Computed values

UCaI6 (C2/c, No. 15) by r²SCAN+rVV10 => formation energy relative to the convex hull 0.0 meV per atom, atomisation energy per atom 3.48 eV per atom, crystallographic density D_x 4.95 g/cm3, SOC-corrected formation energy -1.350 eV per atom
AlSiPN4 (P21/m) by DFT (r2SCAN) => enthalpy of formation -1.07 eV per atom
ZrO2 (P42/nmc), La on Zr's site by r²SCAN with HSE06 band edges => (0/1-) defect level above the top of the valence band 0.93 eV
Co7Ti(111) surface (Fm-3m, No. 225) by DFT (r2SCAN) => γ_surf 2.39 J m⁻²
SnFeCu6S8 (F-43m, No. 216) by DFT (r2SCAN) => bulk modulus B_0 83 GPa
AsP5 (Cm, No. 8), at T = 600 K by r²SCAN+rVV10 => v_median of heat carriers along the axis of smallest κ 1.5 km/s, median τ of heat-carrying phonons along the direction of lowest κ 22 ps
Al3Ti5Hf (P63/mcm, No. 193) by DFT (r2SCAN) => V/N 17.1 A^3/atom
MnNa2GeO4 (Pc, No. 7) by r²SCAN+U and HSE06 => high-frequency dielectric constant 2.75, ε_ion 3.08, refraction index 1.66, linear birefringence 0.025, normal-incidence reflectance below the band gap 0.061, electronic contribution to the polarizability 9.74 Å³ per formula unit